When Sr3Ag4Ga2 (C2/m) is calculated with DFT-r2SCAN, the hull distance is 63 meV atom⁻¹, the atomisation energy per atom is 2.83 eV per atom, the DOS(EF) is 0.56 per eV per atom, the γ_band is 11.79 mJ/(mol K²) and the crystallographic density Dx is 6.00 g/cm3.

We ran DFT-r2SCAN on C3 O1 S3 Y8 (R-3m, No. 166) and found that its hull distance is 34 meV atom⁻¹, its atomisation energy per atom is 6.13 eV per atom, its DOS(EF) is 0.32 per eV per atom, its γ_band is 11.4 mJ/(mol K²) and its crystallographic density Dx is 4.89 g/cm3.

We ran DFT-r2SCAN on Ba1 Bi4 Cu3 O12 (Im-3, No. 204) and found that its hull distance is 70 meV atom⁻¹, its atomisation energy per atom is 4.02 eV per atom, its DOS(EF) is 0.08 per eV per atom, its γ_band is 3.6 mJ/(mol K²), its crystallographic density Dx is 8.30 g/cm3 and its energy of formation including the spin-orbit interaction is -1.078 eV per atom.

We ran DFT-r2SCAN on La3 Pd3 Zn8 (Immm, No. 71) and found that its hull distance is 34 meV atom⁻¹, its atomisation energy per atom is 3.09 eV per atom, its DOS(EF) is 0.56 per eV per atom, its γ_band is 18.6 mJ/(mol K²) and its crystallographic density Dx is 7.82 g/cm3.

When Ca1 Ge1 Pt1 (P21/c, No. 14) is calculated with DFT-r2SCAN, the hull distance is 7 meV atom⁻¹, the atomisation energy per atom is 4.85 eV per atom, the DOS(EF) is 0.20 per eV per atom, the γ_band is 1.44 mJ/(mol K²), the crystallographic density Dx is 8.20 g/cm3 and the energy of formation including the spin-orbit interaction is -0.950 eV per atom.

We ran DFT-r2SCAN on Hf3Zr2Co2 (C2/m) and found that its hull distance is 69 meV atom⁻¹, its atomisation energy per atom is 5.88 eV per atom, its DOS(EF) is 0.84 per eV per atom, its γ_band is 13.79 mJ/(mol K²), its crystallographic density Dx is 10.4 g/cm3 and its energy of formation including the spin-orbit interaction is -0.187 eV per atom.

When Cu1 Sb3 Ti2 (P-4m2, No. 115) is calculated with DFT-r2SCAN, the hull distance is 71 meV atom⁻¹, the atomisation energy per atom is 3.81 eV per atom, the DOS(EF) is 0.61 per eV per atom, the γ_band is 8.64 mJ/(mol K²), the crystallographic density Dx is 7.35 g/cm3 and the energy of formation including the spin-orbit interaction is -0.325 eV per atom.

When C14 HoOs2 is calculated with DFT-r2SCAN (remark: 4f levels left out), the hull distance is 0.0 meV atom⁻¹, the DOS(EF) is 1.01 per eV per atom, the γ_band is 7.14 mJ/(mol K²), the crystallographic density Dx is 17.1 g/cm3 and the energy of formation including the spin-orbit interaction is -0.434 eV per atom.

We ran DFT-r2SCAN on Al1 Ru4 Zr3 (R-3m, No. 166) and found that its hull distance is 0.0 meV atom⁻¹, its atomisation energy per atom is 6.48 eV per atom, its DOS(EF) is 0.38 per eV per atom, its γ_band is 7.12 mJ/(mol K²) and its crystallographic density Dx is 8.96 g/cm3.

We ran DFT-r2SCAN on Ge2 Ni3 Y1 (C2/m, No. 12) and found that its hull distance is 0.0 meV atom⁻¹, its atomisation energy per atom is 4.93 eV per atom, its DOS(EF) is 0.50 per eV per atom, its γ_band is 7.02 mJ/(mol K²) and its crystallographic density Dx is 7.69 g/cm3.

When Mn1 Nb2 Ta5 (Pbam, No. 55) is calculated with DFT-r2SCAN, the hull distance is 69 meV atom⁻¹, the atomisation energy per atom is 6.95 eV per atom, the DOS(EF) is 1.04 per eV per atom, the γ_band is 19.68 mJ/(mol K²), the crystallographic density Dx is 13.59 g/cm3 and the energy of formation including the spin-orbit interaction is 0.028 eV per atom.

We ran DFT-r2SCAN on Ni2 Pd1 Y8 (C2/m, No. 12) and found that its hull distance is 62 meV atom⁻¹, its atomisation energy per atom is 4.47 eV per atom, its DOS(EF) is 1.00 per eV per atom, its γ_band is 25.9 mJ/(mol K²) and its crystallographic density Dx is 5.53 g/cm3.

We ran DFT-r2SCAN on Cu2 La1 Mg4 (Cmmm, No. 65) and found that its hull distance is 40 meV atom⁻¹, its atomisation energy per atom is 2.75 eV per atom, its DOS(EF) is 0.58 per eV per atom, its γ_band is 9.52 mJ/(mol K²) and its crystallographic density Dx is 3.99 g/cm3.

When Ac1 Cr1 O1 Te2 (C2/m, No. 12) is calculated with DFT-r2SCAN, the hull distance is 17 meV atom⁻¹, the atomisation energy per atom is 4.73 eV per atom, the DOS(EF) is 0.14 per eV per atom, the γ_band is 1.60 mJ/(mol K²), the crystallographic density Dx is 7.68 g/cm3 and the energy of formation including the spin-orbit interaction is -1.847 eV per atom.

When C3 Cr2 Ta2 (C2/m, No. 12) is calculated with DFT-r2SCAN, the hull distance is 0.0 meV atom⁻¹, the atomisation energy per atom is 6.93 eV per atom, the DOS(EF) is 0.35 per eV per atom, the γ_band is 5.74 mJ/(mol K²), the crystallographic density Dx is 10.76 g/cm3 and the energy of formation including the spin-orbit interaction is -0.394 eV per atom.

When Ge1 Sc1 V1 (P4/nmm, No. 129) is calculated with DFT-r2SCAN, the hull distance is 0.0 meV atom⁻¹, the atomisation energy per atom is 4.88 eV per atom, the DOS(EF) is 0.48 per eV per atom, the γ_band is 3.39 mJ/(mol K²) and the crystallographic density Dx is 5.48 g/cm3.

When IrPd2Ga2 (Cmmm) is calculated with DFT-r2SCAN, the hull distance is 83 meV atom⁻¹, the atomisation energy per atom is 4.68 eV per atom, the DOS(EF) is 0.16 per eV per atom, the γ_band is 1.90 mJ/(mol K²), the crystallographic density Dx is 12.27 g/cm3 and the energy of formation including the spin-orbit interaction is -0.466 eV per atom.

We ran DFT-r2SCAN on Al4 Cu4 Sr3 (I-43m, No. 217) and found that its hull distance is 78 meV atom⁻¹, its atomisation energy per atom is 3.42 eV per atom, its DOS(EF) is 0.97 per eV per atom, its γ_band is 25.3 mJ/(mol K²) and its crystallographic density Dx is 4.36 g/cm3.

When B1 Bi2 Ti4 (I4/m, No. 87) is calculated with DFT-r2SCAN, the hull distance is 0.0 meV atom⁻¹, the atomisation energy per atom is 4.65 eV per atom, the DOS(EF) is 0.54 per eV per atom, the γ_band is 8.82 mJ/(mol K²), the crystallographic density Dx is 7.94 g/cm3 and the energy of formation including the spin-orbit interaction is -0.416 eV per atom.

We ran DFT-r2SCAN on Au3 Ba1 Sn1 (I4mm, No. 107) and found that its hull distance is 15 meV atom⁻¹, its atomisation energy per atom is 3.69 eV per atom, its DOS(EF) is 0.48 per eV per atom, its γ_band is 5.60 mJ/(mol K²), its crystallographic density Dx is 10.98 g/cm3 and its energy of formation including the spin-orbit interaction is -0.576 eV per atom.

We ran r²SCAN+rVV10 on Al1 Ba4 P4 (P42/nmc, No. 137) and found that its hull distance is 94 meV atom⁻¹, its atomisation energy per atom is 4.14 eV per atom, its DOS(EF) is 0.78 per eV per atom, its γ_band is 16.65 mJ/(mol K²) and its crystallographic density Dx is 4.12 g/cm3.

We ran DFT-r2SCAN on Ca1 Cu4 Sc1 (F-43m, No. 216) and found that its hull distance is 97 meV atom⁻¹, its atomisation energy per atom is 3.70 eV per atom, its DOS(EF) is 0.59 per eV per atom, its γ_band is 8.28 mJ/(mol K²) and its crystallographic density Dx is 5.93 g/cm3.

When Co4 Hf5 Rh1 (P4/mmm, No. 123) is calculated with DFT-r2SCAN, the hull distance is 12 meV atom⁻¹, the atomisation energy per atom is 6.12 eV per atom, the DOS(EF) is 0.43 per eV per atom, the γ_band is 10.2 mJ/(mol K²), the crystallographic density Dx is 12.61 g/cm3 and the energy of formation including the spin-orbit interaction is -0.516 eV per atom.

We ran DFT-r2SCAN on Pt3 S1 Se4 Y8 (R-3m, No. 166) and found that its hull distance is 52 meV atom⁻¹, its atomisation energy per atom is 5.72 eV per atom, its DOS(EF) is 0.66 per eV per atom, its γ_band is 25.0 mJ/(mol K²), its crystallographic density Dx is 7.04 g/cm3 and its energy of formation including the spin-orbit interaction is -1.772 eV per atom.